Ga2Ti6N in #123; r2SCAN; pressure coefficient of the highest-frequency mode: 7.3 cm-1/GPa; Gruneisen parameter of the highest phonon mode: 1.59; smallest Gruneisen parameter of phonon modes at 50 cm-1 and above: 0.9; K: 141 GPa
IrCaSb in #62; r2SCAN; abs(C_Q) for Sb: 162 MHz; highest zero-field quadrupole resonance frequency of the Sb nuclei: 48.7 MHz